First-principles data

r2SCAN+rVV10 with HSE06 band edges gives a native antimony interstitial in chalcopyrite ZnSiSb$_2$ a ZPL position for electron capture by a center of charge 0 of 0.64 eV, a relaxation energy for electron capture in charge state 0 of 0.23 eV, a PL peak position for radiative electron capture by the 0 charge state of 0.41 eV and a 300 K emission peak width (FWHM) for capture of a CBM electron by the 0 charge state of 0.26 eV.

DD-RSH-CAM gives Ga4Al2P3As3 in P-4m2 (+4.5% uniaxial strain along [100]) a calculated band gap of 1.7 eV.

DFT-r2SCAN predicts that rhombohedral CsPdF$_6$ in R$\bar{3}$m, #166 has a palladium site moment of 0.37 Bohr magnetons and a fluorine site moment of 0.09 Bohr magnetons.

DFT-r2SCAN predicts that Ir2CoGa in P4/mmm has a Ga quadrupolar coupling constant C$_Q$ (absolute value) of 6.31 MHz and a highest pure quadrupole resonance frequency of gallium of 3.16 MHz.

r2SCAN shifted to the HSE06 gap + SOC predicts that orthorhombic BaAu$_2$SiTe$_4$ in I222, #23 has a calculated absorption onset relative to the band gap of 1.13 eV, a photon energy hν at the 10 per micron onset of direct absorption of 2.24 eV, an α$_{dir}$(589 nm) of 6.3 per μm and a theoretical maximum power conversion efficiency of a 0.5 μm thick solar cell from direct absorption of 7.5 %.

r2SCAN+U gives a (0001)-oriented surface of rhombohedral BaNi$_2$(PO$_4$)$_2$ in R$\bar{3}$, #148 (terminated by half a plane of Ba, with O beneath) an atom-projected moment m of the Ni atoms closest to the surface of 1.71 Bohr magnetons.

DFT-r2SCAN predicts that SrRh6GeAs3 in P-6m2 has an elastic stiffness C11 of 287 GPa, an elastic stiffness C12 of 117 GPa, an elastic stiffness C13 of 140 GPa, an elastic stiffness C33 of 254 GPa and an elastic stiffness C44 of 67.1 GPa.

DFT-HSE06 predicts that cubic PbSe$_2$ in Pa$\bar{3}$, #205 has an electronic contribution to the dielectric constant of 9.95, an optical index n of 3.15, a birefringence δ of 0.000, a sub-gap reflectivity R of 0.269 and an electronic polarizability α$_e$ of 16.5 Å³ per formula unit.